Calculated properties

Q: What does r2SCAN+rVV10 and r2SCAN give for Ba2(H2PO3)2(C2O4) (space group C2/c, #15)?
A: The electron Frohlich coupling is 7.58, the hole Frohlich coupling is 10.9 and the mean longitudinal polar phonon is 46 meV.

Q: What does r2SCAN give for SnIn2Zr9 (space group P4/mmm, #123)?
A: The width of hyperbolic range is 0.00 eV and the mean interband ε2 from 800 to 2500 nm is 49.

Task: estimate the r2SCAN result for Cr3HfGe2 (space group P63/mmc, #194).
Answer: plasma frequency 1.80 eV, rms Fermi velocity 2.14 ×10⁵ m/s, resistivity times mean free path 36.5 ×10⁻¹⁶ Ω m² and spin polarisation of current -100 %

Task: estimate the Meep, on r2SCAN result for Th5Ge4S (space group I4/m).
Answer: wire-grid extinction ratio at 365 nm 28.5 dB and wire-grid transmittance at 365 nm 65 %

Task: estimate the r2SCAN result for SnHf2C (space group R-3m, #166).
Answer: colour CIELAB (L*) 74, colour CIELAB (a*) 0.00, colour CIELAB (b*) -1 and colour CIELAB (C*) 1

Q: What does PBE give for 2H-WSe2 (remark: the highest of several in any direction)?
A: The LO phonon at Γ is 299 cm⁻¹.

Q: What does r2SCAN with HSE06 band edges give for the point defect F_{O} in ilmenite-type TiZnO3 (space group R-3, #148) (remark: further charges may be stable)?
A: The unpaired electrons (charge +1) is 0.00 and the unpaired electrons (charge 0) is 1.

Task: estimate the HSEsol result for LaAuS2 (space group P21/m) (+1.2% uniaxial strain along [100]).
Answer: calculated smallest direct gap 2.231 eV

Q: What does r2SCAN+U shifted to the HSE06 gap give for WNi2ZnO6 (space group R3, #146)?
A: The refractive index at long wavelengths is 2.21, the electronic permittivity is 4.89, the refractive index at 589 nm is 2.29, the birefringence at long wavelengths is 0.077, the birefringence at 589 nm is 0.086 and the Abbe number is 19.

Task: estimate the r2SCAN+rVV10 result for the (1 0 0) surface plane of TlSe-type InTlS2 (space group I4/mcm, #140).
Answer: surface energy 0.3 J/m²

Task: estimate the rev-vdW-DF2 result for AlRuTi (space group Amm2, #38) (uniaxial strain ε = -3% along [001]).
Answer: volume 15 Å³ per atom

Task: estimate the r2SCAN result for Ba2AsTaO6 (space group Fm-3m).
Answer: mean electron effective mass 0.69 electron masses

Q: What does HSE06 give for MnNaK2O4 (space group Fddd, #70)?
A: The calculated band gap is 3.9 eV.

Task: estimate the RPA+ on HSE06's orbitals result for Sb diffusing interstitially in GaP (1+ charge state).
Answer: migration barrier (in all three dimensions) 1.18 eV

Task: estimate the r2SCAN result for UNi2Na2Se4 (space group P-1, #2).
Answer: spin polarisation at Fermi level -99 %

Task: estimate the r2SCAN + SOC result for negative charge carriers (e⁻) in SiN2 (space group Pa-3, #205).
Answer: Seebeck coefficient at 600 K (doping 1e+18 per cm³) -730 μV/K, Seebeck coefficient at 600 K (doping 1e+19 per cm³) -532 μV/K, Seebeck coefficient at 600 K (doping 1e+20 per cm³) -336 μV/K and Seebeck coefficient at 600 K (doping 1e+21 per cm³) -157 μV/K